## VPdAu (Imm2), double counting: fixed, bands: pbesol, kelvin: 600
PBEsol+DMFT at 600 K with a fixed double counting, paramagnetic results
paramagnet's gap by DMFT: 0.0 eV
mass enhancement by DMFT: 2.33
electronic heat capacity coefficient γ by DMFT, per formula unit: 13.8 mJ/(mol K²)
paramagnet's largest lasting local moment along one axis by DMFT: 1.36 μB
largest instantaneous local moment along one axis by DMFT: 2.37 μB